DFT results

| crystal | space group | theory | plasma frequency along the a axis [eV] | plasma frequency ω_p along c [eV] |
|---|---|---|---|---|
| Bi₂InSe₄ | R3̄m | PBEsol with spin–orbit coupling | 3.3 | 3.5 |